{"formula": "tr6-CaSi2", "case": "Na on the Ca site (Na_Ca), 1/8 substitution", "xc": "optB88-vdW", "average DOS within approximately ±0.4 eV of the Fermi level [states/eV per atom]": 0.140}
{"formula": "Ta6CrMo5", "sg": "Immm", "case": "+3% biaxial strain in the (010) plane, other dimensions held", "xc": "DFT (r2SCAN)", "average DOS within approximately ±0.4 eV of the Fermi level [states/eV per atom]": 0.888, "mean biaxial stress (tension positive) [GPa]": 14.16}
{"formula": "TaSe4", "sg": "C2/c, #15", "case": "neutral Ar interstitial (Ar_i), cell size N_atoms = 30", "xc": "hybrid DFT (HSE06)", "average DOS within approximately ±0.4 eV of the Fermi level [states/eV per atom]": 0.170}
{"formula": "Ta2RuCo5", "sg": "Cmmm, #65", "case": "Nb on the Ta site (Nb_Ta), 1/8 substitution", "xc": "HISS", "average DOS within approximately ±0.4 eV of the Fermi level [states/eV per atom]": 0.242}
{"formula": "6R-TaS2", "sg": "R3m", "case": "Au substituting for Ta (site 1 of 2), 1 in 8", "xc": "OFR2", "average DOS within approximately ±0.4 eV of the Fermi level [states/eV per atom]": 0.513}
{"formula": "La3Cu4P4", "sg": "Immm, #71", "case": "neutral P vacancy (V_P) (5-fold site), cell size N_atoms = 33", "xc": "HISS", "average DOS within approximately ±0.4 eV of the Fermi level [states/eV per atom]": 0.309}
{"formula": "Rh3NiAl6", "sg": "P3m1", "case": "neutral Rh vacancy (site 2 of 3), 30-atom cell", "xc": "DFT (LDA)", "average DOS within approximately ±0.4 eV of the Fermi level [states/eV per atom]": 0.447}
{"formula": "Ca4Mn4Sn3Ge", "sg": "I4mm, #107", "case": "with the lattice vectors of Sr4Mn4Sn3Ge", "xc": "DFT (r2SCAN)", "average DOS within approximately ±0.4 eV of the Fermi level [states/eV per atom]": 0.397, "spin polarization near the Fermi level [%]": -18.94, "highest spin moment of any atom [Bohr magnetons]": 4.329}
{"formula": "ZnWN2", "sg": "P6_3mc, #186", "xc": "WC", "average DOS within approximately ±0.4 eV of the Fermi level [states/eV per atom]": 0.051}
{"formula": "NbVCu2Ge4", "sg": "P4mm, #99", "case": "neutral H interstitial (H_i), cell size N_atoms = 32", "xc": "vdW-DF-C09", "average DOS within approximately ±0.4 eV of the Fermi level [states/eV per atom]": 0.343}
{"formula": "CrPd6In", "sg": "P4/mmm, #123", "case": "neutral Pd-on-In antisite defect (Pd_In), cell size N_atoms = 32", "xc": "DFT (LDA)", "average DOS within approximately ±0.4 eV of the Fermi level [states/eV per atom]": 1.041, "net spin magnetization integrated over the cell [Bohr magnetons]": 0.000, "highest spin moment of any atom [Bohr magnetons]": 2.943}
{"formula": "Ca3Ag2Al7", "sg": "R-3m, #166", "case": "Pd on the Ag site (Pd_Ag), 1/8 substitution", "xc": "DFT (r2SCAN)", "average DOS within approximately ±0.4 eV of the Fermi level [states/eV per atom]": 0.370}
{"formula": "Ba2GaBi5", "sg": "I4mm, #107", "xc": "DFT (LDA)", "average DOS within approximately ±0.4 eV of the Fermi level [states/eV per atom]": 0.508}
{"formula": "Ag3Cu4", "sg": "P1, #1", "case": "neutral Ag-on-Cu antisite defect (Ag_Cu) (next to 6 Ag and 5 Cu), cell size N_atoms = 35", "xc": "WC", "average DOS within approximately ±0.4 eV of the Fermi level [states/eV per atom]": 0.281}
{"formula": "PtWSe4", "sg": "R-3m, #166", "case": "1/1 SL", "xc": "r²SCAN+rVV10", "average DOS within approximately ±0.4 eV of the Fermi level [states/eV per atom]": 0.301}
{"formula": "Fe2B", "sg": "I4/mcm, #140", "case": "Ga on the B site (Ga_B), x_Ga = 6.25%", "xc": "BEEF-vdW", "average DOS within approximately ±0.4 eV of the Fermi level [states/eV per atom]": 0.735, "spin polarization near the Fermi level [%]": -26.89, "net spin magnetization integrated over the cell [Bohr magnetons]": 63.73, "highest spin moment of any atom [Bohr magnetons]": 2.102}